{"formula": "K8Ag2Au2Bi3Sb", "sg": "Cm", "xc": "PET-OMat-S+D3(BJ) (machine-learned potential)", "volume of the conventional unit cell [Å³]": 1077, "number of formula units Z": 2, "volume per atom [Å³]": 33.65}
{"formula": "zinc-blende magnesium selenide", "xc": "PET-MAD-S 1.6 (machine-learned potential)", "volume of the conventional unit cell (8 atoms) [Å³]": 211.2, "volume per atom [Å³]": 26.40}